Computed values

HfTiNb14 (Cmmm) was studied in r²SCAN, where its reflectance at 450 nm equals 53 %, its reflectance at 550 nm equals 52 %, its reflectance at 633 nm equals 57 % and its reflectance at 650 nm equals 59 %.
FeNiGa2 (P4/mmm) was studied in r²SCAN, where its magnetic moment equals 0.00 μ_B/atom.
Within WC, B2 CoZr (Pm$\bar{3}$m) (remark: not the ground state) is found to have a magnetic moment of 0.42 μ_B/atom.
MgIr$_{2}$Sn$_{2}$ (Pmmn) was studied in optB88-vdW, where its V/N equals 19.8 Å3/atom.